First-principles data

## delafossite CuGaO2, +1.2% uniaxial strain parallel to [0001]
DFT-PBEsol results
remark: doubtful
κ_ph(300 K) perpendicular to the c axis: 21.02 W m⁻¹ K⁻¹
lattice thermal conductivity κ_L along c at 300 K: 41.23 W m⁻¹ K⁻¹